First-principles data

PBEsol predicts that tetragonal BaPbGa2Al2Se8 (P422, no. 89) has a conventional cell volume of 373.7 Å³ and a number of atoms in the cell of 14.
r²SCAN predicts that rhombohedral CsRbPtCl3Br3 (R3m, no. 160) has a conventional cell volume (hexagonal axes, Z = 3) of 854.5 Å³ and a volume per atom of 31.65 Å³.
r2SCAN+D3(BJ)-ATM predicts that cubic MgPd2Ag (Fm-3m, no. 225) has a cell volume V (Z = 4) of 250.6 Å³.
r²SCAN gives Mo5Cr (C2/m) a cell volume V (12 atoms) of 180.3 Å³.
RPBE predicts that rhombohedral BeCd3S3Se (R3m, no. 160) has a conventional cell volume (hexagonal axes) of 597.5 Å³ and a number of atoms in the cell of 24.
r²SCAN predicts that monoclinic CaLa3Si2I4 (Pm, no. 6) has a unit cell volume of 335.2 Å³, a number of atoms in the cell of 10 and a volume per atom of 33.52 Å³.
r²SCAN gives tetragonal Cu2NF (P-4m2, no. 115) a cell volume of 46.41 Å³ and a number of formula units Z of 1.
rev-vdW-DF2 gives monoclinic Hf2Zr2Se3STe4 (Cm, no. 8) a cell volume of 645.8 Å³ and a number of formula units Z of 2.
PET-MAD-S 1.6 (machine-learned potential) gives tetragonal La5TlS4 (I4/m, no. 87) a volume of the unit cell (20 atoms) of 548.6 Å³.
r²SCAN gives rhombohedral In2Ga3P2Sb3 (R3m, no. 160) a unit cell volume (hexagonal axes) of 830.1 Å³, a number of formula units Z of 3 and a volume per atom of 27.67 Å³.
r²SCAN gives monoclinic Na2ZnB6O11 (C2/c, no. 15) a cell volume V (Z = 4) of 838.4 Å³.
r2SCAN+rVV10 predicts that orthorhombic Ba(OH)2·H2O (Pmc21, no. 26) has a cell volume V (Z = 2) of 164.8 Å³ and a volume per atom of 10.30 Å³.
r2SCAN+rVV10 predicts that orthorhombic PtCu2Al (Pmm2, no. 25) has a unit cell volume (Z = 1) of 51.65 Å³.
PBEsol predicts that cubic gallium phosphide (Pa-3, no. 205) has a cell volume V of 293.6 Å³ and a number of formula units Z of 8.
PBEsol predicts that tetragonal Sr2ZnN2 (I4/mmm, no. 139) has a unit cell volume of 186.1 Å³ and a number of formula units Z of 2.
PBEsol gives triclinic ordered Si0.625Ge0.375N2 (P-1, no. 2) a cell volume V (24 atoms) of 186.8 Å³.
r²SCAN predicts that rhombohedral BaSrCuZn (R3m, no. 160) has a unit cell volume (hexagonal axes, Z = 3) of 423.9 Å³ and a volume per atom of 35.32 Å³.
r²SCAN predicts that tetragonal B3P2Sb (P-4m2, no. 115) has a unit cell volume (12 atoms) of 163.7 Å³.
LDA gives tetragonal Ge3C (P-4m2, no. 115) a volume of the conventional unit cell (Z = 1) of 64.46 Å³.
r²SCAN gives MnFeB (Cmcm) a volume of the unit cell of 117.5 Å³ and a number of formula units Z of 4.
r²SCAN gives triclinic Cs5Mo4AsO16 (P-1, no. 2) a unit-cell volume of 1053 Å³, a number of formula units Z of 2 and a volume per atom of 20.25 Å³.
vdW-DF-cx predicts that orthorhombic ZrGeTe4 (Cmc21, no. 36) has a volume of the conventional unit cell of 688.3 Å³, a number of formula units Z of 4 and a volume per atom of 28.68 Å³.
PET-OMAD-S (machine-learned potential) gives cubic palladium monotelluride (F-43m, no. 216) a unit cell volume (Z = 4) of 213.0 Å³.
r²SCAN gives orthorhombic Sc3Fe4AlGe (I212121, no. 24) a unit cell volume of 557.6 Å³, a number of atoms in the cell of 36 and a volume per atom of 15.49 Å³.